Computed values

r²SCAN+rVV10 shifted to the HSE06 gap gives ordered Sn0.5Ge0.5Cl2 [#12] an absorption threshold for vertical transitions at α = 1 μm⁻¹ of 3.54 eV, a theoretical absorption onset relative to the band gap of 0.34 eV, an absorption threshold for vertical transitions at α = 10 μm⁻¹ of 4.23 eV, an α_direct at λ = 589 nm of 0.00 per μm and a theoretical maximum power conversion efficiency of a 0.5 μm thick solar cell from direct absorption of 1.0 %.
r²SCAN shifted to the HSE06 gap gives AlMgAgF6 [#163] an absorption threshold for vertical transitions at α = 1 μm⁻¹ of 5.91 eV, a theoretical absorption onset relative to the band gap of 0.77 eV, an absorption threshold for vertical transitions at α = 10 μm⁻¹ of 8.79 eV, an α_direct at λ = 589 nm of 0.00 per μm and a theoretical maximum power conversion efficiency of a 0.5 μm thick solar cell from direct absorption of 0.0 %.
r²SCAN shifted to the HSE06 gap gives ScRb5O4 [#59] an absorption threshold for vertical transitions at α = 1 μm⁻¹ of 4.10 eV, a theoretical absorption onset relative to the band gap of 0.98 eV, an absorption threshold for vertical transitions at α = 10 μm⁻¹ of 4.72 eV, an α_direct at λ = 589 nm of 0.00 per μm and a theoretical maximum power conversion efficiency of a 0.5 μm thick solar cell from direct absorption of 0.2 %.
r²SCAN+U shifted to the HSE06 gap predicts that Ba3NiSb2O9 [P63/mmc] has an absorption threshold for vertical transitions at α = 1 μm⁻¹ of 4.75 eV, a theoretical absorption onset relative to the band gap of 0.38 eV, an absorption threshold for vertical transitions at α = 10 μm⁻¹ of 5.08 eV, an α_direct at λ = 589 nm of 0.00 per μm and a theoretical maximum power conversion efficiency of a 0.5 μm thick solar cell from direct absorption of 0.0 %.
r²SCAN shifted to the HSE06 gap gives MoTeO6 [#148] an absorption threshold for vertical transitions at α = 1 μm⁻¹ of 3.38 eV, a theoretical absorption onset relative to the band gap of 0.51 eV, an absorption threshold for vertical transitions at α = 10 μm⁻¹ of 3.49 eV, an α_direct at λ = 589 nm of 0.00 per μm and a theoretical maximum power conversion efficiency of a 0.5 μm thick solar cell from direct absorption of 1.5 %.
r²SCAN+U shifted to the HSE06 gap gives Na4CoRh3O8 [R-3m] an absorption threshold for vertical transitions at α = 1 μm⁻¹ of 3.05 eV, a theoretical absorption onset relative to the band gap of 0.02 eV, an absorption threshold for vertical transitions at α = 10 μm⁻¹ of 3.63 eV, an α_direct at λ = 589 nm of 0.00 per μm and a theoretical maximum power conversion efficiency of a 0.5 μm thick solar cell from direct absorption of 3.8 %.
r²SCAN+rVV10 shifted to the HSE06 gap predicts that C28H32Br2CuN8O2 [#2] has an absorption threshold for vertical transitions at α = 1 μm⁻¹ of 5.75 eV, a theoretical absorption onset relative to the band gap of 1.77 eV, an absorption threshold for vertical transitions at α = 10 μm⁻¹ of 6.33 eV, an α_direct at λ = 589 nm of 0.00 per μm and a theoretical maximum power conversion efficiency of a 0.5 μm thick solar cell from direct absorption of 0.0 %.
r²SCAN+rVV10 shifted to the HSE06 gap predicts that C13H9Cl2N5OS2 [P-1] has an absorption threshold for vertical transitions at α = 1 μm⁻¹ of 4.06 eV, a theoretical absorption onset relative to the band gap of 0.19 eV, an absorption threshold for vertical transitions at α = 10 μm⁻¹ of 4.44 eV, an α_direct at λ = 589 nm of 0.00 per μm and a theoretical maximum power conversion efficiency of a 0.5 μm thick solar cell from direct absorption of 0.0 %.
r²SCAN shifted to the HSE06 gap predicts that Zn2CsAsH2 [#63] has an absorption threshold for vertical transitions at α = 1 μm⁻¹ of 3.41 eV, a theoretical absorption onset relative to the band gap of 0.70 eV, an absorption threshold for vertical transitions at α = 10 μm⁻¹ of 3.91 eV, an α_direct at λ = 589 nm of 0.00 per μm and a theoretical maximum power conversion efficiency of a 0.5 μm thick solar cell from direct absorption of 1.9 %.
r²SCAN shifted to the HSE06 gap predicts that MgCsAsO4 [#148] has an absorption threshold for vertical transitions at α = 1 μm⁻¹ of 6.05 eV, a theoretical absorption onset relative to the band gap of 0.42 eV, an absorption threshold for vertical transitions at α = 10 μm⁻¹ of 6.64 eV, an α_direct at λ = 589 nm of 0.00 per μm and a theoretical maximum power conversion efficiency of a 0.5 μm thick solar cell from direct absorption of 0.0 %.
r²SCAN+rVV10 shifted to the HSE06 gap gives TlNa4Cl5 [#71] an absorption threshold for vertical transitions at α = 1 μm⁻¹ of 3.85 eV, a theoretical absorption onset relative to the band gap of 0.04 eV, an absorption threshold for vertical transitions at α = 10 μm⁻¹ of 4.46 eV, an α_direct at λ = 589 nm of 0.00 per μm and a theoretical maximum power conversion efficiency of a 0.5 μm thick solar cell from direct absorption of 0.1 %.
r²SCAN+rVV10 shifted to the HSE06 gap predicts that ordered K0.5Na0.5GeCl3 [#15] has an absorption threshold for vertical transitions at α = 1 μm⁻¹ of 4.70 eV, a theoretical absorption onset relative to the band gap of 0.12 eV, an absorption threshold for vertical transitions at α = 10 μm⁻¹ of 4.91 eV, an α_direct at λ = 589 nm of 0.00 per μm and a theoretical maximum power conversion efficiency of a 0.5 μm thick solar cell from direct absorption of 0.0 %.